## C19H13ClO (Pc)
r2SCAN+rVV10 results
formation energy from the elements: -0.03 eV/atom

## Ag1 Ba2 O4 Sc1 (P4/mmm), 300 K
r²SCAN results
median free path ℓ of the phonons that carry heat: 11 nm
median v_g (heat carriers): 2.9 km/s
median relaxation time of heat-carrying phonons: 5.7 ps

## Te1 Y2 Zn2 (R-3m)
r²SCAN results
mean interband ε″ (800–2500 nm): 27

## Li3 Pa1 S4 (P2/c)
r²SCAN results
mean Bader atomic volume of lithium: 3.9 Å3
mean Bader atomic volume of protactinium: 18.3 Å3
mean Bader atomic volume of sulfur: 31.4 Å3

## Ag1 Cl6 Tl1 Zr1 (P-31c)
r2SCAN+rVV10 results
energy above the convex hull: 42 meV atom⁻¹
E_coh: 3.78 eV/atom
mass density: 3.89 g/cm3
DFT+SOC formation energy: -1.601 eV/atom

## HfV2O6 (C2/m), (001) surface, on: cation, u: V 3
r2SCAN+U with 3 eV on V results
E_ads(NH3) on a metal or metalloid ion: -0.92 eV

## cubic VFeSb(110) on top of cubic Ge(110)
r2SCAN+rVV10 with HSE06 band edges results
valence band offset ΔE_v (positive if lower in Ge): -0.316 eV
conduction band offset ΔE_c (positive if lower in Ge): 0.458 eV

## Ba1 O17 Si5 Y4 (P2_1/m), F_O defect, Wyckoff position 4f (0.36, 0.67, 0.7), growth conditions most favorable for the defect
r2SCAN with HSE06 band edges results
E_f(q = +1, E_F = E_VBM): -3.18 eV
E_f(q = 0, E_F = E_VBM): 2.64 eV
E_f(q = -1, E_F = E_VBM): 6.69 eV